Simulation summary

## rhombohedral K4RuN6O12 (space group R-3, rhombohedral)
r2SCAN results
high-frequency edge of the phonon DOS: 1402 cm-1
DOS-weighted average phonon frequency ωav: 470 cm-1
Debye temperature from the mean phonon frequency: 902 K
widest gap in the phonon density of states: 439 cm-1
E_ZPE: 87.4 meV atom⁻¹
specific heat cv at 298 K: 0.741 J g⁻¹ K⁻¹

## CsTiBr3 (space group C2/m)
r²SCAN+U+rVV10 results
high-frequency edge of the phonon DOS: 254 cm-1
DOS-weighted average phonon frequency ωav: 108 cm-1
Debye temperature from the mean phonon frequency: 207 K
widest gap in the phonon density of states: 30 cm-1
E_ZPE: 20.0 meV atom⁻¹
specific heat cv at 298 K: 0.288 J g⁻¹ K⁻¹

## monoclinic Ag2SrGeSe2S2 (space group C2, monoclinic)
r2SCAN results
high-frequency edge of the phonon DOS: 401 cm-1
highest zone-center longitudinal optical phonon frequency: 401 cm-1
DOS-weighted average phonon frequency ωav: 144 cm-1
Debye temperature from the mean phonon frequency: 277 K
widest gap in the phonon density of states: 72 cm-1
E_ZPE: 26.8 meV atom⁻¹

## Zn2PtO4 (space group Imma)
r2SCAN results
high-frequency edge of the phonon DOS: 664 cm-1
highest zone-center longitudinal optical phonon frequency: 664 cm-1
DOS-weighted average phonon frequency ωav: 354 cm-1
Debye temperature from the mean phonon frequency: 680 K
widest gap in the phonon density of states: 0 cm-1
E_ZPE: 65.9 meV atom⁻¹

## cubic ReCs2Cl6 (space group Fm-3m, cubic)
r²SCAN+rVV10 results
high-frequency edge of the phonon DOS: 341 cm-1
DOS-weighted average phonon frequency ωav: 149 cm-1
Debye temperature from the mean phonon frequency: 286 K
widest gap in the phonon density of states: 107 cm-1
E_ZPE: 27.7 meV atom⁻¹
specific heat cv at 298 K: 0.319 J g⁻¹ K⁻¹

## α-Si3N4
r2SCAN results
high-frequency edge of the phonon DOS: 1126 cm-1
highest zone-center longitudinal optical phonon frequency: 1126 cm-1
DOS-weighted average phonon frequency ωav: 625 cm-1
Debye temperature from the mean phonon frequency: 1199 K
widest gap in the phonon density of states: 121 cm-1
E_ZPE: 116.2 meV atom⁻¹
experimental value: Si3N4 (amorphous): Debye temperature 985 K

## rhombohedral ordered Cd0.8Zn0.2Se (space group R3m, rhombohedral)
r²SCAN+rVV10 results
high-frequency edge of the phonon DOS: 232 cm-1
highest zone-center longitudinal optical phonon frequency: 232 cm-1
DOS-weighted average phonon frequency ωav: 128 cm-1
Debye temperature from the mean phonon frequency: 246 K
widest gap in the phonon density of states: 0 cm-1
E_ZPE: 23.9 meV atom⁻¹

## triclinic K2ZnN4H8 (space group P-1, triclinic)
r2SCAN results
high-frequency edge of the phonon DOS: 3477 cm-1
DOS-weighted average phonon frequency ωav: 991 cm-1
Debye temperature from the mean phonon frequency: 1902 K
widest gap in the phonon density of states: 1798 cm-1
E_ZPE: 184.3 meV atom⁻¹
specific heat cv at 298 K: 1.04 J g⁻¹ K⁻¹

## orthorhombic Sr(OH)2·H2O (space group Pmc21, orthorhombic)
r²SCAN+rVV10 results
high-frequency edge of the phonon DOS: 3779 cm-1
highest zone-center longitudinal optical phonon frequency: 3778 cm-1
DOS-weighted average phonon frequency ωav: 968 cm-1
Debye temperature from the mean phonon frequency: 1857 K
widest gap in the phonon density of states: 1104 cm-1
E_ZPE: 180.0 meV atom⁻¹

## monoclinic Cr2P4O13 (space group P21/c, monoclinic)
r²SCAN+U results
high-frequency edge of the phonon DOS: 1343 cm-1
highest zone-center longitudinal optical phonon frequency: 1341 cm-1
DOS-weighted average phonon frequency ωav: 541 cm-1
Debye temperature from the mean phonon frequency: 1038 K
widest gap in the phonon density of states: 126 cm-1
E_ZPE: 100.6 meV atom⁻¹

## trigonal Al2Mg2Se3S2 (space group P-3m1, trigonal)
r²SCAN+rVV10 results
high-frequency edge of the phonon DOS: 578 cm-1
highest zone-center longitudinal optical phonon frequency: 578 cm-1
DOS-weighted average phonon frequency ωav: 223 cm-1
Debye temperature from the mean phonon frequency: 428 K
widest gap in the phonon density of states: 126 cm-1
E_ZPE: 41.5 meV atom⁻¹

## cubic Y2C3O9 (space group I213, cubic)
r2SCAN results
high-frequency edge of the phonon DOS: 1610 cm-1
highest zone-center longitudinal optical phonon frequency: 1592 cm-1
DOS-weighted average phonon frequency ωav: 578 cm-1
Debye temperature from the mean phonon frequency: 1109 K
widest gap in the phonon density of states: 339 cm-1
E_ZPE: 107.5 meV atom⁻¹